Calculated properties

Calculations on CuPt (space group #12) with GGA-PBEsol yield a unit-cell volume (12 atoms) of 159.8 Å³.
With GGA-PBEsol, we obtain for Zn4CuIr3 (space group #65) (remark: doubtful: it relaxed to a cell whose proportions differ from the given one's by over 8%) a unit-cell volume of 210.1 Å³ and a number of atoms in the cell of 16.
With GGA-PBEsol, we obtain for ordered ZnSe0.5Te0.5 (space group #115) a unit-cell volume (4 atoms) of 100.5 Å³ and a volume per atom of 25.11 Å³.
Calculations on AgP3O8 (space group #12) with GGA-PBEsol yield a unit-cell volume (24 atoms) of 295.5 Å³.
With r²SCAN, we obtain for RuO2 (space group #141) a unit-cell volume of 143.8 Å³ and a number of atoms in the cell of 12.
Calculations on GeSi3 (space group P3m1) with GFN1-xTB (tight binding) yield a unit-cell volume (4 atoms) of 90.23 Å³.
Calculations on AuSe (space group #12) with GGA-PBEsol yield a unit-cell volume of 176.0 Å³ and a number of formula units Z of 4.
Calculations on Zr7N8 (space group #2) with r²SCAN yield a unit-cell volume (Z = 1) of 189.8 Å³ and a volume per atom of 12.65 Å³.
Calculations on Pb2Ag2Cs3Cl9 (space group #64) with r²SCAN yield a unit-cell volume (64 atoms) of 2121 Å³.
Calculations on C10H12CoNO7P (space group #2) with r²SCAN+rVV10 yield a unit-cell volume (64 atoms) of 565.8 Å³.
Calculations on ScSbSe (space group #139) with r²SCAN-L yield a unit-cell volume (Z = 4) of 277.2 Å³ and a volume per atom of 23.10 Å³.
Calculations on In2Ga2P3As (space group R3m) with r²SCAN yield a unit-cell volume (hexagonal axes, 24 atoms) of 565.8 Å³.
Calculations on Nb2VCuAu (space group I4mm) with PET-OMAD-S (machine-learned potential) yield a unit-cell volume (10 atoms) of 153.1 Å³ and a volume per atom of 15.31 Å³.
Calculations on Pt4VSi5 (space group #156) with MACE-MPA-0 (machine-learned potential) yield a unit-cell volume (Z = 1) of 161.3 Å³.
With r²SCAN+rVV10, we obtain for aurivilliusite (Hg2OI) a unit-cell volume of 805.1 Å³ and a number of atoms in the cell of 32.
With GGA-PBEsol, we obtain for L12 Pt3Co a unit-cell volume (Z = 1) of 56.10 Å³.